DFT results

r2SCAN meta-GGA gives Sc2RhGa2 (space group P4/mbm, no. 127) an average partial charge on scandium by Bader partitioning of 1.54 e, an average partial charge on rhodium by Bader partitioning of -1.17 e and an average partial charge on gallium by Bader partitioning of -0.95 e.
r2SCAN meta-GGA predicts that Ni2TeSe (space group Cm, no. 8) has an average partial charge on nickel by Bader partitioning of 0.20 e, an average partial charge on tellurium by Bader partitioning of 0.05 e and an average partial charge on selenium by Bader partitioning of -0.45 e.
r2SCAN meta-GGA predicts that Rb2Zr3OF12 (space group R-3m, no. 166) has an average partial charge on rubidium by Bader partitioning of 0.93 e, an average partial charge on zirconium by Bader partitioning of 2.87 e, an average partial charge on oxygen by Bader partitioning of -1.27 e and an average partial charge on fluorine by Bader partitioning of -0.77 e.
r2SCAN meta-GGA predicts that La6IrO12 (space group R-3, no. 148) has an average partial charge on lanthanum by Bader partitioning of 2.13 e, an average partial charge on iridium by Bader partitioning of 2.28 e and an average partial charge on oxygen by Bader partitioning of -1.26 e.
r2SCAN+rVV10 gives C24H28Ni2 (space group P-1, no. 2) an average partial charge on nickel by Bader partitioning of 0.72 e, an average partial charge on carbon by Bader partitioning of -0.10 e and an average partial charge on hydrogen by Bader partitioning of 0.03 e.
r2SCAN meta-GGA gives Cu6Zn5Al (space group Cmmm, no. 65) an average partial charge on copper by Bader partitioning of -0.38 e, an average partial charge on zinc by Bader partitioning of 0.16 e and an average partial charge on aluminum by Bader partitioning of 1.49 e.
r2SCAN meta-GGA gives Ba4InSn (space group C2/c) an average partial charge on barium by Bader partitioning of 1.05 e, an average partial charge on indium by Bader partitioning of -1.88 e and an average partial charge on tin by Bader partitioning of -2.30 e.
r2SCAN+rVV10 predicts that Ba2RhZn (space group R3m) has an average partial charge on barium by Bader partitioning of 0.80 e, an average partial charge on rhodium by Bader partitioning of -1.32 e and an average partial charge on zinc by Bader partitioning of -0.25 e.
r2SCAN meta-GGA gives Sc2RuGa3 (space group R-3m, no. 166) an average partial charge on scandium by Bader partitioning of 1.49 e, an average partial charge on ruthenium by Bader partitioning of -1.28 e and an average partial charge on gallium by Bader partitioning of -0.57 e.
r2SCAN meta-GGA gives RhPdZn6 (space group Fmmm, no. 69) an average partial charge on rhodium by Bader partitioning of -0.65 e, an average partial charge on palladium by Bader partitioning of -0.56 e and an average partial charge on zinc by Bader partitioning of 0.20 e.
r2SCAN+rVV10 gives SrAs (space group Pbca, no. 61) an average partial charge on strontium by Bader partitioning of 1.40 e and an average partial charge on arsenic by Bader partitioning of -1.40 e.
r2SCAN meta-GGA gives NdTaO4 (neodymium orthotantalate) (space group P2_1/c, no. 14) an average partial charge on neodymium by Bader partitioning of 2.27 e, an average partial charge on tantalum by Bader partitioning of 3.03 e and an average partial charge on oxygen by Bader partitioning of -1.33 e.
r2SCAN meta-GGA gives Fe3Ni12Si (space group P4/mmm, no. 123) an average partial charge on iron by Bader partitioning of 0.53 e, an average partial charge on nickel by Bader partitioning of -0.17 e and an average partial charge on silicon by Bader partitioning of 0.39 e.
r2SCAN+rVV10 gives C20H8S2 (space group P2_1/c, no. 14) an average partial charge on carbon by Bader partitioning of -0.04 e, an average partial charge on hydrogen by Bader partitioning of 0.06 e and an average partial charge on sulfur by Bader partitioning of 0.17 e.
r2SCAN meta-GGA predicts that SrPdCu2Si (space group Imm2) has an average partial charge on strontium by Bader partitioning of 1.40 e, an average partial charge on palladium by Bader partitioning of -0.84 e, an average partial charge on copper by Bader partitioning of -0.27 e and an average partial charge on silicon by Bader partitioning of -0.01 e.
r2SCAN+rVV10 predicts that CsNa5Te3 (space group Cmcm) has an average partial charge on cesium by Bader partitioning of 0.77 e, an average partial charge on sodium by Bader partitioning of 0.82 e and an average partial charge on tellurium by Bader partitioning of -1.62 e.
r2SCAN+rVV10 predicts that CsBiZnSe3 (space group P2_1/m, no. 11) has an average partial charge on cesium by Bader partitioning of 0.80 e, an average partial charge on bismuth by Bader partitioning of 1.18 e, an average partial charge on zinc by Bader partitioning of 0.78 e and an average partial charge on selenium by Bader partitioning of -0.92 e.
r2SCAN+rVV10 gives C12H12F4I2N2 (space group P-1) an average partial charge on carbon by Bader partitioning of 0.33 e, an average partial charge on hydrogen by Bader partitioning of 0.03 e, an average partial charge on nitrogen by Bader partitioning of -1.06 e, an average partial charge on iodine by Bader partitioning of 0.27 e and an average partial charge on fluorine by Bader partitioning of -0.69 e.
r2SCAN+rVV10 predicts that C16H12N2O5Zn (space group P2_1, no. 4) has an average partial charge on nitrogen by Bader partitioning of -1.34 e, an average partial charge on hydrogen by Bader partitioning of 0.19 e, an average partial charge on zinc by Bader partitioning of 1.37 e, an average partial charge on carbon by Bader partitioning of 0.33 e and an average partial charge on oxygen by Bader partitioning of -1.26 e.
r2SCAN meta-GGA gives SrCa2YAu4 (space group R-3m, no. 166) an average partial charge on strontium by Bader partitioning of 1.35 e, an average partial charge on calcium by Bader partitioning of 1.38 e, an average partial charge on yttrium by Bader partitioning of 1.74 e and an average partial charge on gold by Bader partitioning of -1.46 e.
r2SCAN meta-GGA gives ZrTaO4 (space group I4_1md, no. 109) an average partial charge on zirconium by Bader partitioning of 2.57 e, an average partial charge on tantalum by Bader partitioning of 2.77 e and an average partial charge on oxygen by Bader partitioning of -1.34 e.
r2SCAN meta-GGA gives YZn4 (space group I4/mmm, no. 139) an average partial charge on yttrium by Bader partitioning of 1.71 e and an average partial charge on zinc by Bader partitioning of -0.43 e.
r2SCAN meta-GGA predicts that CsTl(SO4)2 (space group R-3) has an average partial charge on cesium by Bader partitioning of 0.93 e, an average partial charge on thallium by Bader partitioning of 1.87 e, an average partial charge on sulfur by Bader partitioning of 4.06 e and an average partial charge on oxygen by Bader partitioning of -1.37 e.
r2SCAN meta-GGA predicts that MgMoPt2 (space group P4/mmm) has an average partial charge on magnesium by Bader partitioning of 1.59 e, an average partial charge on molybdenum by Bader partitioning of 0.91 e and an average partial charge on platinum by Bader partitioning of -1.25 e.